PET-OMat-S (machine-learned potential) predicts that monoclinic Pt2SnSeS2 (space group C2/m, No. 12) has a volume of the unit cell (Z = 4) of 512.5 Å³.
r2SCAN meta-GGA gives tetragonal AgAlO2 (silver aluminate) (space group I-42d, No. 122) a volume of the unit cell (16 atoms) of 202.5 Å³.
r2SCAN+D3(BJ) predicts that triclinic CH3N3O2Se (space group P-1, No. 2) has a volume of the unit cell (Z = 2) of 232.5 Å³.
DFT-LDA gives monoclinic PtTiS2Se2 (space group C2/m, No. 12) a volume of the unit cell (12 atoms) of 230.0 Å³ and a volume per atom of 19.16 Å³.
vdW-DF3-opt2 predicts that tetragonal Co6MoTa (space group P4/mmm, No. 123) has a volume of the unit cell (Z = 1) of 91.57 Å³.
r2SCAN meta-GGA predicts that hexagonal AlYbSrLiSbSe2 (space group P63/mmc, No. 194) has a volume of the unit cell of 733.0 Å³ and a number of formula units Z of 4.
r2SCAN+rVV10 gives orthorhombic HgMg2S3 (space group Fdd2, No. 43) a volume of the unit cell of 2249 Å³, a number of atoms in the cell of 96 and a volume per atom of 23.43 Å³.
DFT (PBEsol) predicts that rhombohedral Zn2Cd3Se3Te2 (space group R3m, No. 160) has a volume of the unit cell (hexagonal axes) of 675.5 Å³ and a number of formula units Z of 3.
r2SCAN+rVV10 predicts that tetragonal SrLi2As2 (space group I4/mmm, No. 139) has a volume of the unit cell of 202.3 Å³ and a number of atoms in the cell of 10.
DFT (PBE) predicts that hexagonal V3MnLi2O8 (space group P63mc, No. 186) has a volume of the unit cell of 280.7 Å³ and a number of atoms in the cell of 28.
rVV10 gives tetragonal Pd2HfSr (space group P4/mmm, No. 123) a volume of the unit cell of 89.30 Å³ and a number of formula units Z of 1.
HSE06 hybrid DFT predicts that NiAs-type magnesium selenide has a volume of the unit cell (Z = 2) of 81.51 Å³.
r2SCAN meta-GGA predicts that orthorhombic Ca2CuO3 (dicalcium cuprate) (space group Immm, No. 71) has a volume of the unit cell of 148.8 Å³, a number of atoms in the cell of 12 and a volume per atom of 12.40 Å³.
AM05 predicts that LaRu2P2 (space group I4/mmm) has a volume of the unit cell (Z = 2) of 170.4 Å³.
HSE06 hybrid DFT predicts that orthorhombic CoCu2TeO6 (space group I212121, No. 24) has a volume of the unit cell (Z = 8) of 877.6 Å³.
optB86b-vdW predicts that SnI2 (space group Cmc21) has a volume of the unit cell of 988.3 Å³ and a number of atoms in the cell of 24.
DFT (PBEsol) gives trigonal Cd2HgS2Se (space group P3m1, No. 156) a volume of the unit cell of 156.9 Å³, a number of atoms in the cell of 6 and a volume per atom of 26.15 Å³.
EAM (force field) gives Cu2Ag4Au2Al (space group Cm) a volume of the unit cell of 285.9 Å³ and a number of atoms in the cell of 18.
DFT (PBEsol) predicts that tetragonal TeO2 (tellurium dioxide) (space group P43212, No. 96) has a volume of the unit cell (12 atoms) of 173.0 Å³ and a volume per atom of 14.42 Å³.
r2SCAN meta-GGA predicts that Mn5Si3-type Y5Si3 has a volume of the unit cell (Z = 2) of 396.0 Å³.
r2SCAN meta-GGA gives ScZr4TiGe4 (space group P4/m) a volume of the unit cell (Z = 1) of 190.2 Å³.
rigid-ion Morse (force field) predicts that monoclinic ZnMg3Si4O12 (space group C2, No. 5) has a volume of the unit cell of 442.9 Å³, a number of formula units Z of 2 and a volume per atom of 11.07 Å³.
r2SCAN+rVV10 predicts that orthorhombic BaAgCs2Cl5 (space group Cmc21, No. 36) has a volume of the unit cell of 1209 Å³ and a number of formula units Z of 4.
r2SCAN meta-GGA predicts that orthorhombic Ga2Ni4TaSc (space group Amm2, No. 38) has a volume of the unit cell (Z = 2) of 220.3 Å³.
r2SCAN+rVV10 gives cubic ScY (space group Fd-3m, No. 227) a volume of the unit cell of 916.5 Å³, a number of formula units Z of 16 and a volume per atom of 28.64 Å³.
r2SCAN meta-GGA gives orthorhombic Al2YLa (space group Amm2, No. 38) a volume of the unit cell of 223.3 Å³, a number of atoms in the cell of 8 and a volume per atom of 27.91 Å³.
r2SCAN meta-GGA predicts that tetragonal ZrHfPb2O6 (space group P4/mmm, No. 123) has a volume of the unit cell of 141.9 Å³ and a number of atoms in the cell of 10.
r2SCAN+U gives BaFe2CmO5 (space group P4/mmm) a volume of the unit cell (9 atoms) of 119.0 Å³.
SevenNet-l3i5 (machine-learned potential) predicts that orthorhombic RhNb (space group Pmma, No. 51) has a volume of the unit cell of 64.65 Å³ and a number of atoms in the cell of 4.
r2SCAN meta-GGA gives orthorhombic SrHfS3 (strontium hafnium sulfide) (space group Cmcm, No. 63) a volume of the unit cell of 938.3 Å³ and a number of atoms in the cell of 40.
AM05 gives rhombohedral Co3FeSc2 (space group R-3m, No. 166) a volume of the unit cell (hexagonal axes) of 234.0 Å³ and a number of formula units Z of 3.
PET-OMat-S (machine-learned potential) predicts that BeZn2SeTeS (space group Cm) has a volume of the unit cell of 531.0 Å³ and a number of atoms in the cell of 24.